DFT results

At the r2SCAN+rVV10+SOC level, monoclinic ZrRb<sub>2</sub>ClI<sub>3</sub>Br<sub>2</sub> (space group #8) shows a volume of the conventional unit cell of 666.0 Å³, a number of formula units Z of 2 and a volume per atom of 37.00 Å³.
At the DFT-r2SCAN level, orthorhombic Al<sub>3</sub>ZnMn<sub>2</sub> (space group #51) shows a volume of the conventional unit cell (Z = 2) of 170.9 Å³.
At the vdW-DF3-opt1 level, orthorhombic N (space group #20) shows a volume of the conventional unit cell (8 atoms) of 154.4 Å³ and a volume per atom of 19.29 Å³.
According to r2SCAN+rVV10, tetragonal AlInLi<sub>2</sub>Se<sub>4</sub> (space group #82) has a volume of the conventional unit cell of 389.6 Å³ and a number of formula units Z of 2.
At the PBEsol+D3(BJ) level, monoclinic Mg<sub>2</sub>SeBr<sub>2</sub> (space group #12) shows a volume of the conventional unit cell (10 atoms) of 226.7 Å³.
According to DFT-PBE, HfGeO4 (space group Pmmn) (remark: doubtful) has a volume of the conventional unit cell of 147.8 Å³ and a number of formula units Z of 2.
According to DFT-PBEsol, rock-salt LaTe (space group Fm-3m) has a volume of the conventional unit cell (8 atoms) of 261.1 Å³.
According to r2SCAN+U, cubic Mn<sub>3</sub>ZnO<sub>4</sub> (space group #215) has a volume of the conventional unit cell of 103.1 Å³, a number of atoms in the cell of 8 and a volume per atom of 12.89 Å³.
According to DFT-PBEsol, chalcopyrite-type SnZnP<sub>2</sub> has a volume of the conventional unit cell of 356.3 Å³ and a number of atoms in the cell of 16.
According to DFT-r2SCAN, cubic Al<sub>2</sub>Ti<sub>6</sub>C (space group #225) has a volume of the conventional unit cell of 556.9 Å³ and a number of formula units Z of 4.
According to DFT-HSE06, monoclinic ordered PbMg<sub>0.5</sub>Zn<sub>0.5</sub>Se<sub>2</sub> (space group #6) has a volume of the conventional unit cell of 250.1 Å³, a number of atoms in the cell of 8 and a volume per atom of 31.27 Å³.
According to DFT-r2SCAN, trigonal TaUCa<sub>4</sub>O<sub>9</sub> (space group #158) has a volume of the conventional unit cell of 425.7 Å³, a number of atoms in the cell of 30 and a volume per atom of 14.19 Å³.
According to PET-OMAD-S (machine-learned potential), orthorhombic Ru<sub>4</sub>Zr<sub>3</sub>Ge<sub>4</sub> (space group #71) has a volume of the conventional unit cell (Z = 2) of 356.6 Å³ and a volume per atom of 16.21 Å³.
At the DFT-PBE level, CrNbVN3 (space group P-62m) shows a volume of the conventional unit cell (Z = 2) of 120.8 Å³ and a volume per atom of 10.07 Å³.
According to DFT-r2SCAN, tetragonal Ga<sub>4</sub>V<sub>2</sub>Hf (space group #139) has a volume of the conventional unit cell of 214.6 Å³ and a number of formula units Z of 2.
According to MS-PBEl, hexagonal Ru<sub>3</sub>Ir (space group #194) has a volume of the conventional unit cell (8 atoms) of 108.3 Å³.
According to DFT-r2SCAN, monoclinic ordered Ga<sub>0.5</sub>Al<sub>1.5</sub>NAs (space group #8) has a volume of the conventional unit cell (16 atoms) of 251.2 Å³.
According to DFT-PBEsol, V3N (space group P6322) has a volume of the conventional unit cell (8 atoms) of 89.25 Å³.
According to DFT-PBEsol, cubic AlTi<sub>7</sub>N<sub>2</sub> (space group #225) has a volume of the conventional unit cell (Z = 4) of 554.4 Å³.
At the DFT (LDA) level, GaAlS3 (space group R3c) shows a volume of the conventional unit cell (hexagonal axes) of 514.4 Å³ and a number of formula units Z of 6.
At the DFT-PBEsol level, trigonal AlGaAs<sub>2</sub> (space group #156) shows a volume of the conventional unit cell of 182.5 Å³ and a number of formula units Z of 2.
According to DFT-r2SCAN, monoclinic ZrO2 (space group P21/c) has a volume of the conventional unit cell of 141.7 Å³ and a number of formula units Z of 4.
At the DFT-HSE06 level, rhombohedral GaSe (space group #166) shows a volume of the conventional unit cell (hexagonal axes) of 1256 Å³ and a number of atoms in the cell of 36.
At the PBE+D3(BJ) level, zincblende HgTe shows a volume of the conventional unit cell of 280.3 Å³, a number of atoms in the cell of 8 and a volume per atom of 35.04 Å³.